Simulation summary

Task: estimate the r²SCAN result for K2Zr(BO3)2 in R-3m.
Answer: isochoric heat capacity (50 K) 34 J/(mol K), isochoric heat capacity (100 K) 91 J/(mol K), isochoric heat capacity (200 K) 153 J/(mol K), isochoric heat capacity (298 K) 187 J/(mol K), isochoric heat capacity (600 K) 238 J/(mol K) and isochoric heat capacity (1000 K) 258 J/(mol K)

Task: estimate the r²SCAN result for CaCePt4 in F-43m.
Answer: energy above hull 0.0 meV/atom, cohesive energy 5.89 eV/atom, states at Fermi level 1.04 per eV per atom, unenhanced Sommerfeld coefficient 14.64 mJ/(mol K²), density 13.92 g/cm³ and formation energy with spin-orbit coupling -1.066 eV/atom

Q: What does PBEsol+DMFT give for TiAuAg2 in I4/mmm?
A: The electronic heat capacity coefficient γ is 16.056 mJ/(mol K²).

Task: estimate the r²SCAN result for RuIr3 in Pmmm.
Answer: lowest optical phonon at the zone centre (negative if imaginary) 134.7 cm⁻¹, mean linear thermal expansion coefficient at 300 K 6.575 10⁻⁶/K, mean Grüneisen parameter at 300 K 2.542, heat capacity at constant pressure at 300 K 99.04 J/(mol K) and entropy at 298.15 K 136.04 J/(mol K)

Task: estimate the r²SCAN result for Sc2Pd2Ag in C2/c.
Answer: energy above hull 90 meV/atom, cohesive energy 4.47 eV/atom, states at Fermi level 0.57 per eV per atom, unenhanced Sommerfeld coefficient 6.65 mJ/(mol K²) and density 7.52 g/cm³

Task: estimate the r²SCAN result for AgV4Se8 in C2/m.
Answer: energy above hull 5 meV/atom, cohesive energy 4.01 eV/atom, states at Fermi level 0.27 per eV per atom, unenhanced Sommerfeld coefficient 8.2 mJ/(mol K²) and density 5.60 g/cm³

Q: What does r²SCAN give for NiAl3 in P4_2/n?
A: The energy above hull is 45 meV/atom, the cohesive energy is 4.22 eV/atom, the states at Fermi level is 0.35 per eV per atom, the unenhanced Sommerfeld coefficient is 3.28 mJ/(mol K²) and the density is 4.10 g/cm³.
Experiment gives NiAl3 (ε, Pnma) a density of 3.95 g/cm³.

Task: estimate the r²SCAN result for ScMg3Cu4 in P4/mmm.
Answer: energy above hull 65 meV/atom, cohesive energy 3.20 eV/atom, states at Fermi level 0.44 per eV per atom, unenhanced Sommerfeld coefficient 8.24 mJ/(mol K²) and density 4.92 g/cm³

Task: estimate the r²SCAN result for MgZr3As4 in Cmmm.
Answer: energy above hull 33 meV/atom, cohesive energy 4.92 eV/atom, states at Fermi level 0.40 per eV per atom, unenhanced Sommerfeld coefficient 7.60 mJ/(mol K²) and density 6.07 g/cm³

Q: What does r2SCAN, harmonic give for LuOSe in C2/m (element: Se)?
A: The ratio of the lowest phonon gap's upper edge to its lower (1 if there is no gap) by r2SCAN is 1.32, the zero-point energy by r2SCAN is 42.3 meV per atom, the vibrational entropy at 298 K by r2SCAN is 87.3 J/(mol K), the mean frequency of Se's vibrations by r2SCAN is 162 cm⁻¹, the mean force constant of Se by r2SCAN is 146 N/m and the root-mean-square displacement of Se along one axis at 0 K by r2SCAN is 0.0399 Å.

Q: What does PET-MAD, by thermodynamic integration give for ordered Cd0.75Zn0.25Se in P-43m?
A: The melting point by a universal potential is 1127 K, the heat of fusion by a universal potential is 25.6 kJ/mol and the change of volume on melting by a universal potential is -0.2 %.

Q: What does r²SCAN give for Ba2Sr3Ga4 in P21/c?
A: The energy above hull is 37 meV/atom, the cohesive energy is 2.73 eV/atom, the states at Fermi level is 0.64 per eV per atom, the unenhanced Sommerfeld coefficient is 13.50 mJ/(mol K²) and the density is 4.15 g/cm³.

Task: estimate the PBEsol+DMFT result for PdNiTe4 in P2/m (shear strain of +6.75% between the [001] and [010] directions).
Answer: electronic heat capacity coefficient γ 7.110 mJ/(mol K²)

Q: What does r²SCAN give for KN2 in C2/m?
A: The energy above hull is 0.0 meV/atom, the cohesive energy is 3.69 eV/atom, the states at Fermi level is 0.40 per eV per atom, the unenhanced Sommerfeld coefficient is 2.82 mJ/(mol K²) and the density is 2.01 g/cm³.

Q: What does r²SCAN give for YSc4S6 in Cmcm?
A: The energy above hull is 23 meV/atom, the cohesive energy is 5.67 eV/atom, the states at Fermi level is 0.34 per eV per atom, the unenhanced Sommerfeld coefficient is 8.8 mJ/(mol K²) and the density is 3.62 g/cm³.

Task: estimate the r²SCAN result for Sr3BiO3Cl3 in Pnma.
Answer: isochoric heat capacity (50 K) 76 J/(mol K), isochoric heat capacity (100 K) 146 J/(mol K), isochoric heat capacity (200 K) 202 J/(mol K), isochoric heat capacity (298 K) 224 J/(mol K), isochoric heat capacity (600 K) 242 J/(mol K) and isochoric heat capacity (1000 K) 247 J/(mol K)

Task: estimate the PBEsol+DMFT result for Sr3Pd6Sn3As2P in Fmm2.
Answer: electronic heat capacity coefficient γ 10.90 mJ/(mol K²)

Q: What does r2SCAN+U+rVV10 give for Cs2NaMnBr6 in P-3m1?
A: The energy above hull is 29 meV/atom, the states at Fermi level is 0.23 per eV per atom, the unenhanced Sommerfeld coefficient is 5.4 mJ/(mol K²) and the density is 4.23 g/cm³.

Q: What does harmonic phonons (r2SCAN+U, with PBEsol+U's Born charges) give for Mg3Fe2O7 in Cmc2_1 (element: Mg)?
A: The ratio of the lowest phonon gap's upper edge to its lower (1 if there is no gap) by r2SCAN+U is 1, the zero-point energy by r2SCAN+U is 69.5 meV per atom, the vibrational entropy at 298 K by r2SCAN+U is 196 J/(mol K), the harmonic heat capacity at 298 K by r2SCAN+U is 226 J/(mol K), the mean frequency of Mg's vibrations by r2SCAN+U is 301 cm⁻¹ and the mean force constant of Mg by r2SCAN+U is 149 N/m.

Q: What does PET-OMAD-S (machine-learned potential) give for InAl2P2Bi in Cm?
A: The lowest optical phonon at the zone centre (negative if imaginary) is 52.42 cm⁻¹, the mean linear thermal expansion coefficient at 300 K is 2.747 10⁻⁶/K, the mean Grüneisen parameter at 300 K is 0.339, the heat capacity at constant pressure at 300 K is 133.68 J/(mol K) and the entropy at 298.15 K is 190.26 J/(mol K).

Q: What does PET-MAD, harmonic, at constant volume, on a structure that the potential relaxed and DFT didn't give for BaTi2Se5 in P2_1/m?
A: The harmonic heat capacity at 298 K by a learned potential is 190.4 J/(mol K).

Task: estimate the PBEsol+DMFT result for ordered ZrNbSi0.25Ge0.75 in I4mm.
Answer: electronic heat capacity coefficient γ 3.693 mJ/(mol K²)

Q: What does r²SCAN give for Zr5GeBi2 in Pbam?
A: The energy above hull is 89 meV/atom, the cohesive energy is 5.14 eV/atom, the states at Fermi level is 0.63 per eV per atom, the unenhanced Sommerfeld coefficient is 11.84 mJ/(mol K²), the density is 8.54 g/cm³ and the formation energy with spin-orbit coupling is -0.500 eV/atom.

Q: What does r²SCAN give for Ni3Rh2 in R-3m?
A: The energy above hull is 43 meV/atom, the cohesive energy is 4.93 eV/atom, the states at Fermi level is 0.95 per eV per atom, the unenhanced Sommerfeld coefficient is 11.20 mJ/(mol K²) and the density is 10.44 g/cm³.